According to DFT (r2SCAN), AgCrO4 in Cmcm, #63 has a best other order less best altermagnet of -3.8 meV per magnetic atom.